crystal, symmetry, theory, result
MgNiSn, P4/nmm, r²SCAN, quadrupole coupling size (Ni) 1.38 MHz; highest NQR line (Ni) 0.690 MHz; field gradient Vzz (Sn) -2.66 ×10²¹ V/m²; field gradient's asymmetry (Sn) 0.00
Hf2Ni2GaSb, I-42d, r²SCAN, quadrupole coupling size (Ni) 12.0 MHz; highest NQR line (Ni) 6.87 MHz; field gradient Vzz (Ga) -1.51 ×10²¹ V/m²; field gradient's asymmetry (Ga) 0.00; quadrupole coupling size (Ga) 6.25 MHz; highest NQR line (Ga) 3.12 MHz
BaBi4O6Cl2, I4/mmm, r2SCAN+rVV10, quadrupole coupling size (Cl) 8.21 MHz; highest NQR line (Cl) 4.11 MHz
HfInNb2, P4/mmm, r²SCAN, quadrupole coupling size (Nb) 30.8 MHz; highest NQR line (Nb) 5.10 MHz; field gradient Vzz (In) -2.45 ×10²¹ V/m²; field gradient's asymmetry (In) 0.00; quadrupole coupling size (In) 45.7 MHz; highest NQR line (In) 7.61 MHz
GaIr2LaTi, I-4m2, r²SCAN, quadrupole coupling size (Ti) 5.39 MHz; highest NQR line (Ti) 1.16 MHz; field gradient Vzz (Ga) 0.80 ×10²¹ V/m²; field gradient's asymmetry (Ga) 0.00; quadrupole coupling size (Ga) 3.30 MHz; highest NQR line (Ga) 1.65 MHz
Cl6CsHgSb, P312, r2SCAN+rVV10, quadrupole coupling size (Sb) 1.30 MHz; highest NQR line (Sb) 0.390 MHz; field gradient Vzz (Cl) -9.62 ×10²¹ V/m²; field gradient's asymmetry (Cl) 0.62; quadrupole coupling size (Cl) 19.0 MHz; highest NQR line (Cl) 10.1 MHz
AlGa2Sr, Pnma, r²SCAN, quadrupole coupling size (Al) 3.42 MHz; highest NQR line (Al) 0.955 MHz
TiMnAs, Pnma, r²SCAN, quadrupole coupling size (Mn) 17.1 MHz; highest NQR line (Mn) 4.73 MHz; field gradient Vzz (As) -2.58 ×10²¹ V/m²; field gradient's asymmetry (As) 0.41; quadrupole coupling size (As) 19.4 MHz; highest NQR line (As) 9.97 MHz
BaMnF5, P212121, r2SCAN+U, quadrupole coupling size (Mn) 44.8 MHz; highest NQR line (Mn) 13.2 MHz
InLa3Zn2, Cmmm, r²SCAN, quadrupole coupling size (In) 71.1 MHz; highest NQR line (In) 11.2 MHz
AlLi2Na3O8Si2, Cmce, r²SCAN, quadrupole coupling size (Al) 2.70 MHz; highest NQR line (Al) 0.809 MHz
Sc2MgAg6, C2/m, r²SCAN, quadrupole coupling size (Mg) 3.13 MHz; highest NQR line (Mg) 0.930 MHz